Simulation summary

| Crystal | Symmetry | Method | Remark | Result |
|---|---|---|---|---|
| Ga8As7P | F-43m | HSE06 | - | net magnetisation 0.00 μB per formula unit |
| CdI2-type Br$_{2}$Co | - | r2SCAN | other calculations of this phase find no net moment | magnetic moment 3.0 μB per formula unit |